Simulation summary

Within PBEsol, KSe in Cmce is found to have a volume of the conventional unit cell (16 atoms) of 536.2 Å³ and a volume per atom of 33.51 Å³.
Ce2HfO5 in Pnma was studied in r2SCAN, where its volume of the conventional unit cell equals 508.2 Å³ and its number of atoms in the cell equals 32.
ZnCd3S4 in P-43m was studied in TPSS, where its volume of the conventional unit cell equals 195.7 Å³ and its number of formula units Z equals 1.
LaZrPd2Sb2 in P-3m1, #164 was studied in MACE-MPA-0 (machine-learned potential), where its volume of the conventional unit cell equals 136.4 Å³ and its number of atoms in the cell equals 6.
ThOsAl2P in I4mm, #107 was studied in r2SCAN, where its volume of the conventional unit cell (10 atoms) equals 187.8 Å³ and its volume per atom equals 18.78 Å³.
Within r2SCAN, Si15As11 in P2/m, #10 is found to have a volume of the conventional unit cell of 1356 Å³ and a number of formula units Z of 2.
Sr2TiPtO6 in Fm-3m was studied in rSCAN, where its volume of the conventional unit cell equals 484.6 Å³ and its number of formula units Z equals 4.
Within rev-vdW-DF2, SnGeO2 in P4mm, #99 is found to have a volume of the conventional unit cell of 64.05 Å³, a number of formula units Z of 1 and a volume per atom of 16.01 Å³.
Na2Cu2SeS in Pmmn was studied in r2SCAN+rVV10, where its volume of the conventional unit cell (12 atoms) equals 221.0 Å³.
YMoSbO7 in P2/c, #13 was studied in r2SCAN+rVV10, where its volume of the conventional unit cell equals 304.2 Å³ and its number of formula units Z equals 2.
Nd2Tb4O8(O2) in P2_1/c, #14 was studied in r2SCAN, where its volume of the conventional unit cell equals 965.8 Å³, its number of atoms in the cell equals 64 and its volume per atom equals 15.09 Å³.
Within r2SCAN, La2SbO2 in I4/mmm, #139 is found to have a volume of the conventional unit cell of 230.8 Å³, a number of formula units Z of 2 and a volume per atom of 23.08 Å³.
VTi3 in Fm-3m was studied in r2SCAN, where its volume of the conventional unit cell equals 271.6 Å³ and its number of formula units Z equals 4.
K2RuO2 in I4/mmm, #139 was studied in HSE06+D3, where its volume of the conventional unit cell (Z = 2) equals 208.3 Å³.
Within r2SCAN+rVV10, BaY2ZnO5 in Pnma, #62 is found to have a volume of the conventional unit cell (36 atoms) of 493.9 Å³.
Y2Mn2Ga2B in C2/m was studied in r2SCAN, where its volume of the conventional unit cell (14 atoms) equals 233.1 Å³.
YAl in Pm-3m was studied in r2SCAN, where its volume of the conventional unit cell (Z = 1) equals 46.72 Å³.
Within PBEsol, PdPt5 in C2/m, #12 is found to have a volume of the conventional unit cell (Z = 2) of 179.0 Å³.
Ra2SH2 in I4/mmm, #139 was studied in r2SCAN, where its volume of the conventional unit cell (10 atoms) equals 252.1 Å³ and its volume per atom equals 25.21 Å³.
Within r2SCAN, CuAu-I-type platinum manganese is found to have a volume of the conventional unit cell of 29.38 Å³, a number of formula units Z of 1 and a volume per atom of 14.69 Å³.
CoPt2Ni9 in P-3m1, #164 was studied in r2SCAN, where its volume of the conventional unit cell (Z = 1) equals 138.6 Å³.
AgMg2GaTe4 in I-42m was studied in PBEsol, where its volume of the conventional unit cell (16 atoms) equals 505.1 Å³ and its volume per atom equals 31.57 Å³.
CaMg in Cmmm, #65 was studied in MEAM (force field), where its volume of the conventional unit cell equals 367.3 Å³ and its number of atoms in the cell equals 12.
Hf19C11P5S4 in P3m1, #156 was studied in r2SCAN, where its volume of the conventional unit cell equals 587.7 Å³ and its number of formula units Z equals 1.